Within r2SCAN, double perovskite Ca2O6ScTa (absolute temperature 300 K) is found to have a third- to second-order force ratio F_3/F_2 in percent at classical thermal displacements of 15, a Γ_4ph as a percentage of Γ_total for heat-carrying phonons of 9 and a percentage of κ_lat carried by phonon coherences of 11.

Within r2SCAN, PbFCl-type ClOPr (absolute temperature 300 K) is found to have a third- to second-order force ratio F_3/F_2 in percent at classical thermal displacements of 14, a Γ_4ph as a percentage of Γ_total for heat-carrying phonons of 10 and a percentage of κ_lat carried by phonon coherences of 2.

Within r2SCAN, TeZr2 (Pnma) (absolute temperature 600 K) is found to have a third- to second-order force ratio F_3/F_2 in percent at classical thermal displacements of 21, a Γ_4ph as a percentage of Γ_total for heat-carrying phonons of 7 and a percentage of κ_lat carried by phonon coherences of 14.

Rb6Si2O7 (P21/c) (at 300 K) was studied in r2SCAN, where its third- to second-order force ratio F_3/F_2 in percent at classical thermal displacements equals 18.

Cl6Gd3N (P-1) (absolute temperature 300 K) was studied in r2SCAN, where its third- to second-order force ratio F_3/F_2 in percent at classical thermal displacements equals 17, its Γ_4ph as a percentage of Γ_total for heat-carrying phonons equals 17 and its percentage of κ_lat carried by phonon coherences equals 39.

Within r2SCAN+rVV10, NaLi2AcBi2 (P-3m1) (at 600 K) is found to have a third- to second-order force ratio F_3/F_2 in percent at classical thermal displacements of 29, a Γ_4ph as a percentage of Γ_total for heat-carrying phonons of 23 and a percentage of κ_lat carried by phonon coherences of 4.

P2Se6Te (R3) (absolute temperature 300 K) was studied in r2SCAN+rVV10, where its third- to second-order force ratio F_3/F_2 in percent at classical thermal displacements equals 17, its Γ_4ph as a percentage of Γ_total for heat-carrying phonons equals 9 and its percentage of κ_lat carried by phonon coherences equals 8.

Within r2SCAN, B2BaSe6 (Cmce) (absolute temperature 300 K) is found to have a third- to second-order force ratio F_3/F_2 in percent at classical thermal displacements of 17, a Γ_4ph as a percentage of Γ_total for heat-carrying phonons of 27 and a percentage of κ_lat carried by phonon coherences of 30.

L12 FePd3 (Pm-3m) (absolute temperature 600 K) was studied in r2SCAN, where its third- to second-order force ratio F_3/F_2 in percent at classical thermal displacements equals 26, its Γ_4ph as a percentage of Γ_total for heat-carrying phonons equals 15 and its percentage of κ_lat carried by phonon coherences equals 12.